crystal	space group	theory	n-type pinning energy below the conduction band minimum [eV]
Au$_{3}$SbS$_{3}$	R3c	r2SCAN with HSE06 band edges	0.45